{"compound": "YOF", "space_group": "Pnma", "method": "DFT (r2SCAN)", "Pugh ratio (K/G)": 2.02, "vl [km/s]": 6.90, "shear-wave speed cs [km/s]": 3.77, "Debye sound velocity vD [km/s]": 4.21, "Debye temp. [K]": 532, "minimum lattice contribution to the thermal conductivity [W/m·K]": 1.5}
{"compound": "Ca(NH2)2", "space_group": "P2_1/c", "method": "DFT (r2SCAN)", "Pugh ratio (K/G)": 2.53, "vl [km/s]": 5.62, "shear-wave speed cs [km/s]": 2.86, "Debye sound velocity vD [km/s]": 3.21, "Debye temp. [K]": 449, "minimum lattice contribution to the thermal conductivity [W/m·K]": 1.4}
{"compound": "Al2Ge2O7", "space_group": "C2/c", "method": "DFT (r2SCAN)", "Pugh ratio (K/G)": 1.79, "vl [km/s]": 7.17, "shear-wave speed cs [km/s]": 4.06, "Debye sound velocity vD [km/s]": 4.51, "Debye temp. [K]": 596, "minimum lattice contribution to the thermal conductivity [W/m·K]": 1.7}
{"compound": "K3Nb(O2)4", "space_group": "I-42m", "method": "DFT (r2SCAN)", "Pugh ratio (K/G)": 2.06, "vl [km/s]": 4.49, "shear-wave speed cs [km/s]": 2.44, "Debye sound velocity vD [km/s]": 2.72, "Debye temp. [K]": 328, "minimum lattice contribution to the thermal conductivity [W/m·K]": 0.86}
{"compound": "La6Ir2O", "space_group": "P2_1/c", "method": "DFT (r2SCAN)", "remark": "metallic, and in good metals electrons carry most of the heat", "Pugh ratio (K/G)": 2.74, "vl [km/s]": 3.11, "shear-wave speed cs [km/s]": 1.54, "Debye sound velocity vD [km/s]": 1.73, "Debye temp. [K]": 170, "minimum lattice contribution to the thermal conductivity [W/m·K]": 0.38}
{"compound": "Sr3Ir", "space_group": "Cmcm", "method": "r2SCAN+rVV10", "remark": "metallic, and in good metals electrons carry most of the heat", "Pugh ratio (K/G)": 1.77, "vl [km/s]": 2.80, "shear-wave speed cs [km/s]": 1.59, "Debye sound velocity vD [km/s]": 1.77, "Debye temp. [K]": 160, "minimum lattice contribution to the thermal conductivity [W/m·K]": 0.31}
{"compound": "Mg2Hf2Rh3", "space_group": "R-3m", "method": "DFT (r2SCAN)", "remark": "metallic, and in good metals electrons carry most of the heat", "Pugh ratio (K/G)": 2.44, "vl [km/s]": 4.36, "shear-wave speed cs [km/s]": 2.24, "Debye sound velocity vD [km/s]": 2.51, "Debye temp. [K]": 285, "minimum lattice contribution to the thermal conductivity [W/m·K]": 0.71}
{"compound": "monoclinic CuNb2O6", "space_group": "P21/c", "method": "DFT (r2SCAN)", "Pugh ratio (K/G)": 2.02, "vl [km/s]": 5.97, "shear-wave speed cs [km/s]": 3.26, "Debye sound velocity vD [km/s]": 3.63, "Debye temp. [K]": 481, "minimum lattice contribution to the thermal conductivity [W/m·K]": 1.4}
{"compound": "Ag5In2F12", "space_group": "C2/m", "method": "DFT (r2SCAN)", "Pugh ratio (K/G)": 4.65, "vl [km/s]": 2.97, "shear-wave speed cs [km/s]": 1.22, "Debye sound velocity vD [km/s]": 1.38, "Debye temp. [K]": 165, "minimum lattice contribution to the thermal conductivity [W/m·K]": 0.49}
{"compound": "Pt5CdAs", "space_group": "P4/mmm", "method": "DFT (r2SCAN)", "remark": "metallic, and in good metals electrons carry most of the heat", "Pugh ratio (K/G)": 3.20, "vl [km/s]": 4.15, "shear-wave speed cs [km/s]": 1.95, "Debye sound velocity vD [km/s]": 2.19, "Debye temp. [K]": 257, "minimum lattice contribution to the thermal conductivity [W/m·K]": 0.69}
{"compound": "InMoF6", "space_group": "R-3", "method": "r2SCAN+U", "Pugh ratio (K/G)": 1.12, "vl [km/s]": 3.36, "shear-wave speed cs [km/s]": 2.14, "Debye sound velocity vD [km/s]": 2.35, "Debye temp. [K]": 288, "minimum lattice contribution to the thermal conductivity [W/m·K]": 0.72}
{"compound": "Ti2PdSn", "space_group": "P4/mmm", "method": "DFT (r2SCAN)", "remark": "metallic, and in good metals electrons carry most of the heat", "Pugh ratio (K/G)": 2.42, "vl [km/s]": 5.21, "shear-wave speed cs [km/s]": 2.69, "Debye sound velocity vD [km/s]": 3.01, "Debye temp. [K]": 347, "minimum lattice contribution to the thermal conductivity [W/m·K]": 0.88}
{"compound": "LuNi2Si2", "space_group": "I4/mmm", "method": "DFT (r2SCAN)", "remark": "metallic, and in good metals electrons carry most of the heat", "Pugh ratio (K/G)": 2.03, "vl [km/s]": 5.58, "shear-wave speed cs [km/s]": 3.04, "Debye sound velocity vD [km/s]": 3.39, "Debye temp. [K]": 416, "minimum lattice contribution to the thermal conductivity [W/m·K]": 1.1}
{"compound": "TiN", "space_group": "R3m", "method": "DFT (r2SCAN)", "remark": "metallic, and in good metals electrons carry most of the heat", "Pugh ratio (K/G)": 1.47, "vl [km/s]": 10.1, "shear-wave speed cs [km/s]": 6.05, "Debye sound velocity vD [km/s]": 6.70, "Debye temp. [K]": 938, "minimum lattice contribution to the thermal conductivity [W/m·K]": 2.7, "experiment": "TiN (B1, Fm-3m): Debye temperature = 636 K (calorimetric, computed per mole of metal atoms only, low-temperature specific heat); TiN (Fm-3m): longitudinal speed of sound = 9.4 km/s (Brillouin scattering), transverse speed of sound = 5.72 km/s (Brillouin scattering)"}
{"compound": "CsNdZnTe3", "space_group": "Cmcm", "method": "r2SCAN+rVV10", "Pugh ratio (K/G)": 1.71, "vl [km/s]": 2.65, "shear-wave speed cs [km/s]": 1.52, "Debye sound velocity vD [km/s]": 1.69, "Debye temp. [K]": 151, "minimum lattice contribution to the thermal conductivity [W/m·K]": 0.29}
{"compound": "LaYP2", "space_group": "R-3m", "method": "r2SCAN+rVV10", "remark": "metallic, and in good metals electrons carry most of the heat", "Pugh ratio (K/G)": 1.53, "vl [km/s]": 5.74, "shear-wave speed cs [km/s]": 3.39, "Debye sound velocity vD [km/s]": 3.76, "Debye temp. [K]": 382, "minimum lattice contribution to the thermal conductivity [W/m·K]": 0.81}